Simulation summary

r2SCAN+rVV10 run on Sb2S3 [P21/m] finished: unit-cell volume (Z = 2) = 250.1 Å³
PET-OMat-S (machine-learned potential) run on Cr2OSe [R-3m] (remark: not the ground state) finished: unit-cell volume (hexagonal axes, 12 atoms) = 184.1 Å³
GGA-PBEsol run on AlGa2In2Sb5 [I-4m2] finished: cell volume V = 620.1 Å³, number of formula units Z = 2
HSE06 run on BrClFr [C2/m] finished: cell volume V = 554.2 Å³, number of formula units Z = 4
LDA run on Al2AsP [P-4m2] finished: cell volume = 84.51 Å³, number of formula units Z = 1
r2SCAN+rVV10 run on Hg5Cd12SnSe6S12 [Cm] finished: unit-cell volume (Z = 2) = 1912 Å³, volume per atom = 26.55 Å³
r2SCAN+U run on Co3O13P3Sr [P21/m] finished: conventional cell volume (Z = 2) = 474.4 Å³
GGA-PBE run on CoIrRhTa [Pmmm] finished: conventional cell volume = 56.12 Å³, number of formula units Z = 1, volume per atom = 14.03 Å³
HSE06 run on CdLu2S4 [Fd-3m] finished: volume of the unit cell (56 atoms) = 1367 Å³
r2SCAN+rVV10 run on Mg10Sb2Te7 [Imm2] finished: volume of the unit cell = 1233 Å³, number of atoms in the cell = 38, volume per atom = 32.45 Å³
r²SCAN run on A15 GeMo3 [Pm-3n] finished: volume of the conventional unit cell (8 atoms) = 120.2 Å³
revTPSS run on MoTi [Cmmm] finished: volume of the conventional unit cell (Z = 2) = 62.28 Å³, volume per atom = 15.57 Å³
GGA-PBEsol run on Ni4Ru8Ti3V [I4/mmm] finished: cell volume V = 409.6 Å³, number of formula units Z = 2
r²SCAN run on Hf2SnSb3 [P-4m2] finished: unit cell volume (Z = 1) = 143.0 Å³
PET-OMat-S (machine-learned potential) run on NiPt [P2/m] finished: unit-cell volume (Z = 6) = 160.2 Å³
OFR2 run on Ba2MgOSr [P4/mmm] finished: volume of the unit cell = 161.6 Å³, number of formula units Z = 1
rev-vdW-DF2 run on GaAlNSb [R3m] finished: unit cell volume (hexagonal axes) = 222.8 Å³, number of atoms in the cell = 12
HSE06 run on CoPRh [P4/nmm] finished: cell volume = 68.92 Å³, number of atoms in the cell = 6, volume per atom = 11.49 Å³
GGA-PBEsol run on Al3LaMg4 [P4/mmm] finished: unit cell volume = 189.1 Å³, number of formula units Z = 1
GGA-PBEsol run on Nb2Se6Sr [P-31m] finished: volume of the unit cell (Z = 1) = 243.5 Å³
PET-OMat-S (machine-learned potential) run on BaCaIN [Pmm2] finished: volume of the conventional unit cell = 138.4 Å³, number of formula units Z = 1
RPBE run on hexagonal antiperovskite Ba3NSb [P63/mmc] finished: volume of the conventional unit cell = 360.2 Å³, number of formula units Z = 2
r²SCAN run on AgCl2Na [R-3m] finished: unit cell volume (hexagonal axes) = 258.9 Å³, number of atoms in the cell = 12, volume per atom = 21.57 Å³
SevenNet-0 (machine-learned potential) run on Ba3O6Sn2Sr [P-3m1] finished: cell volume (12 atoms) = 246.9 Å³
r²SCAN run on CdMgO5Zn3 [P1] finished: volume of the conventional unit cell = 126.3 Å³, number of formula units Z = 1, volume per atom = 12.63 Å³
GGA-PBE run on CuLiSi2 [Cmcm] finished: unit-cell volume = 246.6 Å³, number of atoms in the cell = 16
r²SCAN run on AcPb3 [Pm-3m] finished: cell volume = 128.8 Å³, number of formula units Z = 1
r2SCAN+rVV10 run on GeIn2MgN4 [Pmn21] finished: unit cell volume (Z = 2) = 215.8 Å³
GGA-PBEsol run on CaHgOS [P63mc] finished: volume of the conventional unit cell = 155.2 Å³, number of formula units Z = 2
PET-OMat-S (machine-learned potential) run on CdCu4Ge2Se8Zn [Amm2] finished: unit cell volume = 742.9 Å³, number of formula units Z = 2, volume per atom = 23.22 Å³
r2SCAN+U run on Mg6FeO8 [Fm-3m] finished: unit-cell volume = 582.0 Å³, number of formula units Z = 4
r2SCAN+rVV10 run on NbN (niobium nitride) [Fm-3m] finished: unit cell volume (8 atoms) = 85.41 Å³